Simulation summary

1. rhombohedral Ni2 O6 Sb1 Sc1 in #146: r2SCAN cell volume (hexagonal axes) 324.0 Å³, number of formula units Z 3, volume per atom 10.80 Å³